Simulation summary

Q: What does DFT-HSE06 give for interstitial O in amorphous HfAl2O5 (mean over sites) (remark: this method missed its lab check; a learned potential made the glass; only 1 of 6 sites gave a value)?
A: The vertical level above valence band (charge 0 to -1) is 6.45 eV and the vertical level below conduction band (charge 0 to -1) is -0.56 eV.

Q: What does DFT-HSE06 give for an aluminum interstitial defect in a-Hf33.33O66.67 (arithmetic mean over sites) (remark: this method missed its lab check; a learned potential made the glass; only 3 of 6 sites gave a value)?
A: The vertical level above valence band (charge +2 to +3) is 2.58 eV and the vertical level below conduction band (charge +2 to +3) is 3.03 eV.